Computed values

## ZnSn₂PbTe₄ (space group C2/m)
PET-MAD-S 1.6 (machine-learned potential) results
lowest zone-centre optic mode frequency (negative when imaginary): -41.21 cm⁻¹

## GaBiY₂S₆ (space group P2₁/m)
HSE06 results
theoretical energy band gap: 2.78 eV